Computed values

Task: estimate the PBEsol+U result for Ba$_{3}$MgRhO$_{6}$ in #167.
Answer: ε$_{s}$ 16.2

Task: estimate the DFT-PBEsol result for the Ta$_{2}$MoSi$_{2}$(100) surface in #127 (thickness t = 6.5 Å).
Answer: specific surface energy 2.63 J m⁻²

Task: estimate the r²SCAN shifted to the HSE06 gap result for Sr$_{3}$CrN$_{4}$ in #61.
Answer: long-wavelength limit of the optical refractive index n$_{∞}$ 2.40, ion-clamped dielectric constant 5.75, refractive index at 589 nm 2.61, long-wavelength refractive-index anisotropy 0.050, optical birefringence at 589 nm 0.055 and energy at which direct absorption first reaches 1 per micrometre 2.70 eV

Task: estimate the r²SCAN+rVV10 and r²SCAN result for SbN$_{2}$F$_{5}$ in #71.
Answer: wavenumber of the most intense infrared band 499 1/cm, integrated IR intensity (strongest peak) 352 km/mol, total IR intensity 1184 km/mol and highest polar LO phonon frequency 739 1/cm